DFT results

DFT (r2SCAN) predicts that Ca$_3$Co$_2$Te$_2$O$_{12}$ (space group No. 1) has a Neel temperature of 125 K, a mean field temperature of 174 K, a Curie Weiss temperature of -187 K, a magnon bandwidth of 27 meV, a fastest magnon speed of 14 km/s and a slowest magnon speed of 8.5 km/s.